Simulation summary

formula & symmetry & case & method & result & lab value \\
\hline
NaTlS2O6 & R3m & - & a learned potential, harmonic, on a structure that the potential relaxed and DFT didn't & upper edge divided by lower edge of the lowest-frequency gap in the phonon spectrum computed with a machine-learning force field (1 without a gap) 1.27; MLIP zero-point energy E_ZPE 82.3 meV atom⁻¹; vibrational entropy at 298 K from a machine-learning potential 250 J/(mol K) & - \\
Al2Ir & Fm-3m, cubic & - & a learned potential, harmonic, on a structure that the potential relaxed and DFT didn't & upper edge divided by lower edge of the lowest-frequency gap in the phonon spectrum computed with a machine-learning force field (1 without a gap) 1.47; MLIP zero-point energy E_ZPE 40.4 meV atom⁻¹; vibrational entropy at 298 K from a machine-learning potential 86.1 J/(mol K) & - \\
CrFLaO4 & Pnma, orthorhombic & - & a learned potential, harmonic, on a structure that the potential relaxed and DFT didn't & upper edge divided by lower edge of the lowest-frequency gap in the phonon spectrum computed with a machine-learning force field (1 without a gap) 1.18; MLIP zero-point energy E_ZPE 66.3 meV atom⁻¹; vibrational entropy at 298 K from a machine-learning potential 168.7 J/(mol K) & - \\
GdH8Ta3 & Pm-3m, cubic & element: H & a learned potential, harmonic, on a structure that the potential relaxed and DFT didn't & upper edge divided by lower edge of the lowest-frequency gap in the phonon spectrum computed with a machine-learning force field (1 without a gap) 5.63; MLIP zero-point energy E_ZPE 160.9 meV atom⁻¹; vibrational entropy at 298 K from a machine-learning potential 170 J/(mol K); MLIP-predicted mean hydrogen phonon frequency 1238 cm⁻¹; one-dimensional root-mean-square displacement of hydrogen at 298 K (MLIP) 0.132 Å & - \\
Bi2CaS3Se & R3m, rhombohedral & - & PET-MAD, harmonic (on a structure that the potential relaxed and DFT didn't) & upper edge divided by lower edge of the lowest-frequency gap in the phonon spectrum computed with a machine-learning force field (1 without a gap) 1; MLIP zero-point energy E_ZPE 27.2 meV atom⁻¹; vibrational entropy at 298 K from a machine-learning potential 265.3 J/(mol K); constant-volume heat capacity C_V at 298 K (MLIP, harmonic approximation) 165.9 J/(mol K) & - \\
CaCuSb & P63/mmc, hexagonal & element: Ca & PET-MAD, harmonic (on a structure that the potential relaxed and DFT didn't) & upper edge divided by lower edge of the lowest-frequency gap in the phonon spectrum computed with a machine-learning force field (1 without a gap) 1; MLIP zero-point energy E_ZPE 24.3 meV atom⁻¹; vibrational entropy at 298 K from a machine-learning potential 117.3 J/(mol K); constant-volume heat capacity C_V at 298 K (MLIP, harmonic approximation) 72.0 J/(mol K); MLIP-predicted mean calcium phonon frequency 149 cm⁻¹; one-dimensional root-mean-square displacement of calcium at 298 K (MLIP) 0.105 Å & - \\
AgBiS2 & C2, monoclinic & - & PET-MAD, harmonic, on a structure that the potential relaxed and DFT didn't & upper edge divided by lower edge of the lowest-frequency gap in the phonon spectrum computed with a machine-learning force field (1 without a gap) 1; MLIP zero-point energy E_ZPE 24.3 meV atom⁻¹; vibrational entropy at 298 K from a machine-learning potential 170.0 J/(mol K) & AgBiS2 (phase not stated): standard entropy = 166.3 J/(mol K) (298 K, EMF) \\
Cl6Na2Pt & P21/c, monoclinic & element: Na & a learned potential, harmonic, on a structure that the potential relaxed and DFT didn't & upper edge divided by lower edge of the lowest-frequency gap in the phonon spectrum computed with a machine-learning force field (1 without a gap) 1.52; MLIP zero-point energy E_ZPE 32.7 meV atom⁻¹; vibrational entropy at 298 K from a machine-learning potential 313.2 J/(mol K); MLIP-predicted mean sodium phonon frequency 125 cm⁻¹; one-dimensional root-mean-square displacement of sodium at 298 K (MLIP) 0.192 Å & - \\
Cr2Li3O5 & P1, triclinic & - & a learned potential, harmonic, on a structure that the potential relaxed and DFT didn't & upper edge divided by lower edge of the lowest-frequency gap in the phonon spectrum computed with a machine-learning force field (1 without a gap) 1; MLIP zero-point energy E_ZPE 76.1 meV atom⁻¹; vibrational entropy at 298 K from a machine-learning potential 137 J/(mol K) & - \\
Ca2TaO6H3 & P63cm & - & a learned potential, harmonic, on a structure that the potential relaxed and DFT didn't & upper edge divided by lower edge of the lowest-frequency gap in the phonon spectrum computed with a machine-learning force field (1 without a gap) 1.11; MLIP zero-point energy E_ZPE 128.7 meV atom⁻¹; vibrational entropy at 298 K from a machine-learning potential 181 J/(mol K) & - \\
Bi4Nb & P4/mcc, tetragonal & - & a learned potential, harmonic, on a structure that the potential relaxed and DFT didn't & upper edge divided by lower edge of the lowest-frequency gap in the phonon spectrum computed with a machine-learning force field (1 without a gap) 1.14; MLIP zero-point energy E_ZPE 16.0 meV atom⁻¹; vibrational entropy at 298 K from a machine-learning potential 256.5 J/(mol K) & - \\
BeF5Na3 & P4/nmm, tetragonal & - & a learned potential, harmonic, on a structure that the potential relaxed and DFT didn't & upper edge divided by lower edge of the lowest-frequency gap in the phonon spectrum computed with a machine-learning force field (1 without a gap) 1.06; MLIP zero-point energy E_ZPE 57.3 meV atom⁻¹; vibrational entropy at 298 K from a machine-learning potential 214.2 J/(mol K) & - \\
melilite-type Ge2MgO7Sr2 & - & - & a learned potential, harmonic, on a structure that the potential relaxed and DFT didn't & upper edge divided by lower edge of the lowest-frequency gap in the phonon spectrum computed with a machine-learning force field (1 without a gap) 1.03; MLIP zero-point energy E_ZPE 68.5 meV atom⁻¹; vibrational entropy at 298 K from a machine-learning potential 256 J/(mol K) & - \\
AlBe2F7 & C2/m, monoclinic & - & a learned potential, harmonic, on a structure that the potential relaxed and DFT didn't & upper edge divided by lower edge of the lowest-frequency gap in the phonon spectrum computed with a machine-learning force field (1 without a gap) 1.01; MLIP zero-point energy E_ZPE 82.4 meV atom⁻¹; vibrational entropy at 298 K from a machine-learning potential 166 J/(mol K) & - \\
CoF4Ni & Cmmm, orthorhombic & - & a learned potential, harmonic, on a structure that the potential relaxed and DFT didn't & upper edge divided by lower edge of the lowest-frequency gap in the phonon spectrum computed with a machine-learning force field (1 without a gap) 1; MLIP zero-point energy E_ZPE 53.4 meV atom⁻¹; vibrational entropy at 298 K from a machine-learning potential 132.0 J/(mol K) & - \\
AlB11Bi4S24 & P1, triclinic & - & a learned potential, harmonic, on a structure that the potential relaxed and DFT didn't & upper edge divided by lower edge of the lowest-frequency gap in the phonon spectrum computed with a machine-learning force field (1 without a gap) 1.04; MLIP zero-point energy E_ZPE 65.4 meV atom⁻¹; vibrational entropy at 298 K from a machine-learning potential 1028 J/(mol K) & - \\
LiOH·H2O & Cm, monoclinic & - & PET-MAD, harmonic (on a structure that the potential relaxed and DFT didn't) & upper edge divided by lower edge of the lowest-frequency gap in the phonon spectrum computed with a machine-learning force field (1 without a gap) 1.05; MLIP zero-point energy E_ZPE 188.3 meV atom⁻¹; vibrational entropy at 298 K from a machine-learning potential 82.8 J/(mol K); constant-volume heat capacity C_V at 298 K (MLIP, harmonic approximation) 79.8 J/(mol K) & LiOH(H2O) (C2/m): standard entropy = 71.4 J/(mol K) (298.15 K, low-temperature calorimetry), heat capacity = 79.5 J/(mol K) (298 K) \\
RbNi4O8 & C2/m & element: Ni & a learned potential, harmonic, on a structure that the potential relaxed and DFT didn't & upper edge divided by lower edge of the lowest-frequency gap in the phonon spectrum computed with a machine-learning force field (1 without a gap) 1; MLIP zero-point energy E_ZPE 77.3 meV atom⁻¹; vibrational entropy at 298 K from a machine-learning potential 216 J/(mol K); MLIP-predicted mean nickel phonon frequency 357 cm⁻¹; one-dimensional root-mean-square displacement of nickel at 298 K (MLIP) 0.073 Å & - \\
BaGeNi2P & Pnma, orthorhombic & - & PET-MAD, harmonic (on a structure that the potential relaxed and DFT didn't) & upper edge divided by lower edge of the lowest-frequency gap in the phonon spectrum computed with a machine-learning force field (1 without a gap) 1.03; MLIP zero-point energy E_ZPE 33.8 meV atom⁻¹; vibrational entropy at 298 K from a machine-learning potential 167.0 J/(mol K); constant-volume heat capacity C_V at 298 K (MLIP, harmonic approximation) 115.0 J/(mol K) & - \\
N2S3Cl2 & P21 & - & a learned potential, harmonic, on a structure that the potential relaxed and DFT didn't & upper edge divided by lower edge of the lowest-frequency gap in the phonon spectrum computed with a machine-learning force field (1 without a gap) 1.11; MLIP zero-point energy E_ZPE 63.0 meV atom⁻¹; vibrational entropy at 298 K from a machine-learning potential 196.0 J/(mol K) & - \\
Bi2F8O4Pb5 & I4/mmm, tetragonal & - & a learned potential, harmonic, on a structure that the potential relaxed and DFT didn't & upper edge divided by lower edge of the lowest-frequency gap in the phonon spectrum computed with a machine-learning force field (1 without a gap) 1; MLIP zero-point energy E_ZPE 34.9 meV atom⁻¹; vibrational entropy at 298 K from a machine-learning potential 646 J/(mol K) & - \\
TiTcRuSb & P4/nmm & element: Sb & a learned potential, harmonic, on a structure that the potential relaxed and DFT didn't & upper edge divided by lower edge of the lowest-frequency gap in the phonon spectrum computed with a machine-learning force field (1 without a gap) 1; MLIP zero-point energy E_ZPE 37.3 meV atom⁻¹; vibrational entropy at 298 K from a machine-learning potential 111.6 J/(mol K); MLIP-predicted mean antimony phonon frequency 175 cm⁻¹; one-dimensional root-mean-square displacement of antimony at 298 K (MLIP) 0.054 Å & - \\
H3TiV & P4/nmm, tetragonal & element: H & PET-MAD, harmonic (on a structure that the potential relaxed and DFT didn't) & upper edge divided by lower edge of the lowest-frequency gap in the phonon spectrum computed with a machine-learning force field (1 without a gap) 3.24; MLIP zero-point energy E_ZPE 158.5 meV atom⁻¹; vibrational entropy at 298 K from a machine-learning potential 52.0 J/(mol K); constant-volume heat capacity C_V at 298 K (MLIP, harmonic approximation) 51.5 J/(mol K); MLIP-predicted mean hydrogen phonon frequency 1263 cm⁻¹; one-dimensional root-mean-square displacement of hydrogen at 298 K (MLIP) 0.126 Å & - \\
KNaSO4 & P3 & - & a learned potential, harmonic, on a structure that the potential relaxed and DFT didn't & upper edge divided by lower edge of the lowest-frequency gap in the phonon spectrum computed with a machine-learning force field (1 without a gap) 1.62; MLIP zero-point energy E_ZPE 79.9 meV atom⁻¹; vibrational entropy at 298 K from a machine-learning potential 160.3 J/(mol K) & - \\
Na3VO4 & R3c & - & a learned potential, harmonic, on a structure that the potential relaxed and DFT didn't & upper edge divided by lower edge of the lowest-frequency gap in the phonon spectrum computed with a machine-learning force field (1 without a gap) 1.18; MLIP zero-point energy E_ZPE 61.2 meV atom⁻¹; vibrational entropy at 298 K from a machine-learning potential 183.2 J/(mol K) & Na3VO4 (phase not stated): standard entropy = 189.5 J/(mol K) (298 K) \\
As2BaSr2 & P-3m1, trigonal & element: Sr & a learned potential, harmonic, on a structure that the potential relaxed and DFT didn't & upper edge divided by lower edge of the lowest-frequency gap in the phonon spectrum computed with a machine-learning force field (1 without a gap) 1; MLIP zero-point energy E_ZPE 20.2 meV atom⁻¹; vibrational entropy at 298 K from a machine-learning potential 219.0 J/(mol K); MLIP-predicted mean strontium phonon frequency 113 cm⁻¹; one-dimensional root-mean-square displacement of strontium at 298 K (MLIP) 0.118 Å & - \\
vacancy-ordered double perovskite Cl6Cs2Zr & - & - & PET-MAD, harmonic (on a structure that the potential relaxed and DFT didn't) & upper edge divided by lower edge of the lowest-frequency gap in the phonon spectrum computed with a machine-learning force field (1 without a gap) 1.31; MLIP zero-point energy E_ZPE 24.6 meV atom⁻¹; vibrational entropy at 298 K from a machine-learning potential 392.4 J/(mol K); constant-volume heat capacity C_V at 298 K (MLIP, harmonic approximation) 213.3 J/(mol K) & - \\
K2Zr2S5 & C2/m & - & PET-MAD, harmonic (on a structure that the potential relaxed and DFT didn't) & upper edge divided by lower edge of the lowest-frequency gap in the phonon spectrum computed with a machine-learning force field (1 without a gap) 1; MLIP zero-point energy E_ZPE 35.0 meV atom⁻¹; vibrational entropy at 298 K from a machine-learning potential 283.5 J/(mol K); constant-volume heat capacity C_V at 298 K (MLIP, harmonic approximation) 207.0 J/(mol K) & - \\
Br2ClI & Pmma, orthorhombic & - & PET-OMAD, harmonic (on a structure that the potential relaxed and DFT didn't) & upper edge divided by lower edge of the lowest-frequency gap in the phonon spectrum computed with a machine-learning force field (1 without a gap) 1.34; MLIP zero-point energy E_ZPE 19.8 meV atom⁻¹; vibrational entropy at 298 K from a machine-learning potential 197.6 J/(mol K); constant-volume heat capacity C_V at 298 K (MLIP, harmonic approximation) 96.8 J/(mol K) & - \\
LiScZn6 & Fm-3m & - & a learned potential, harmonic, on a structure that the potential relaxed and DFT didn't & upper edge divided by lower edge of the lowest-frequency gap in the phonon spectrum computed with a machine-learning force field (1 without a gap) 1.56; MLIP zero-point energy E_ZPE 26.2 meV atom⁻¹; vibrational entropy at 298 K from a machine-learning potential 311.2 J/(mol K) & - \\
Ba3Sc4O9 & I4/mmm & - & PET-MAD, harmonic (on a structure that the potential relaxed and DFT didn't) & upper edge divided by lower edge of the lowest-frequency gap in the phonon spectrum computed with a machine-learning force field (1 without a gap) 1.04; MLIP zero-point energy E_ZPE 55.4 meV atom⁻¹; vibrational entropy at 298 K from a machine-learning potential 374 J/(mol K); constant-volume heat capacity C_V at 298 K (MLIP, harmonic approximation) 328 J/(mol K) & - \\
Y2Ge2O7 & P41212 & - & a learned potential, harmonic, on a structure that the potential relaxed and DFT didn't & upper edge divided by lower edge of the lowest-frequency gap in the phonon spectrum computed with a machine-learning force field (1 without a gap) 1.22; MLIP zero-point energy E_ZPE 72.7 meV atom⁻¹; vibrational entropy at 298 K from a machine-learning potential 204 J/(mol K) & - \\